According to r²SCAN, GdPtGe in Pnma, orthorhombic has a magnetic moment per formula unit of 0.00 μB.